PBEsol run on intermetallic UAuCu4 (F-43m, cubic) finished: volume = 14.4 Å³ per atom
r2SCAN+U run on rubidium barium neptunium oxide (RbBaNpO4) (I4mm, tetragonal) finished: volume = 18.8 Å³ per atom
PBEsol run on calcium cerium oxide (CaCe2O4) (Fd-3m, cubic) finished: volume = 17.2 Å³ per atom
LAK run on intermetallic TiNbMo3 (R3m, rhombohedral) finished: volume = 16.9 Å³ per atom
HSE06 run on NiCu4 (I4/m) finished: volume = 11.6 Å³ per atom
optB88-vdW run on SiH4 (I-43m), at 1 GPa finished: volume = 11.1 Å³ per atom
r2SCAN+rVV10 run on strontium calcium cadmium bromide (SrCa2CdBr8) (P2/m, monoclinic) finished: volume = 32.3 Å³ per atom
optB88-vdW run on intermetallic Au2HfAl (Fm-3m, cubic) finished: volume = 18.1 Å³ per atom
r2SCAN+rVV10 run on Fr2AgBr4 (I4/mmm) finished: volume = 37.3 Å³ per atom
r2SCAN+U run on Cu2Fe2O13Sr2Y4 (C2/c, monoclinic) finished: volume = 12.8 Å³ per atom
r2SCAN+D3(BJ) run on CdNS3 (R-3, rhombohedral) finished: volume = 18.2 Å³ per atom
r2SCAN+rVV10 run on strontium lanthanum arsenide (SrLa5As6) (C2/m, monoclinic) finished: volume = 29.7 Å³ per atom